Simulation summary

Crystal, Symmetry, System, Functional, Result
Cu5Ni5Ti2, #51, superlattice period 2 + 2, r²SCAN+rVV10, calculated band gap 0.00 eV
S6SnTaV, #8, "freestanding sheet, 2 monolayers", rev-vdW-DF2, density of states within about 0.2 eV of the Fermi level 0.415 states/eV per atom; spin polarisation near the Fermi level 33.00 %; largest spin moment on one atom 0.976 μB